According to self-consistent phonons (a learned potential corrected by PBEsol, on DFT's structure as the potential relaxed it when warm), NiScAs in F-43m (temperature: 300) has a vibrational free energy at 300 K by SCPH in a potential corrected to PBEsol of -2.2 meV per atom, a vibrational entropy at 300 K by SCPH in a potential corrected to PBEsol of 83.4 J/(mol K) and a temperature from which it is stable by SCPH in a potential corrected to PBEsol of 0.0 K.